Calculations on Ti6Cr7 (R-3m, no. 166) with r2SCAN + spin-orbit coupling yield a magnetocrystalline anisotropy K of -0.0083 MJ/m³ and a MCA energy of -0.0093 meV per magnetic atom.
With DFT (r2SCAN), we obtain for K3HCl2 (P-3m1, no. 164) (uniaxial strain ∥ [11-20]: +0.75%) an energy relative to the unstrained structure of 0.100 meV/atom and a uniaxial stress (+ tensile, − compressive) of 0.150 GPa.
Calculations on Sr3Te2O9 (P6_3/mmc, no. 194) with DFT (r2SCAN) yield a density-of-states mass of conduction electrons of 0.44 mₑ, a conduction band effective density of states N_c at room temperature of 7.4e+18 cm^-3, an energy difference between the first and second conduction bands of 0.50 eV, an effective hole mass of 1.9 mₑ, a hole density-of-states effective mass of 1.9 mₑ and an effective DOS N_v (T = 300 K) of 6.4e+19 cm^-3.
With r2SCAN+rVV10, we obtain for amorphous Nb55Ga45 oxide (remark: a learned potential made the glass) a mass per unit volume of 4.29 g/cm³.
With r2SCAN+rVV10 shifted to the HSE06 gap, we obtain for beta-Pb3(PO4)2 (R-3m) a static refractive index n(0) of 2.06, an electronic contribution to the dielectric constant of 4.24, a n at 589 nm of 2.11, a birefringence in the long-wavelength limit of 0.022, an optical birefringence at 589 nm of 0.027 and a V-number of 32. When Pb3(PO4)2 (C2/c) is measured, the refractive index is 1.97.
With DD-r2SCANH, we obtain for Si2N2O (Cmc21) (+1.6% biaxial strain in the (100) plane) a calculated bandgap of 7.9 eV.
With r2SCAN+rVV10, we obtain for a film of tetragonal CdZnTe2(112) [zincblende (110)] on cubic InAs(110), fit 2 a W_sep of 1.06 J m-2, a minimum atom–atom separation across the interface of 2.43 Å and a dipole-induced energy shift at the interface of 0.08 eV.
With r2SCAN+U+rVV10, we obtain for MgV6O5F19 (P1, no. 1) a second-order elastic constant C11 of 40.7 GPa, a second-order elastic constant C12 of 16.3 GPa, a second-order elastic constant C13 of 29.7 GPa, a second-order elastic constant C22 of 84.3 GPa, a second-order elastic constant C23 of 18.9 GPa and a second-order elastic constant C33 of 34.0 GPa.